| Formula | Space group | Method | zz component of the Na electric-field-gradient tensor in its principal axis system [×10²¹ V/m²] | (V_xx − V_yy)/V_zz at the Na site | Magnitude of the Na quadrupole coupling constant [MHz] | Frequency of the uppermost Na NQR line [MHz] | zz component of the I electric-field-gradient tensor in its principal axis system [×10²¹ V/m²] | (V_xx − V_yy)/V_zz at the I site |
|---|---|---|---|---|---|---|---|---|
| NaIBr4 | C2/c, #15 | r2SCAN+rVV10 | -0.28 | 0.75 | 0.705 | 0.384 | -159 | 0.01 |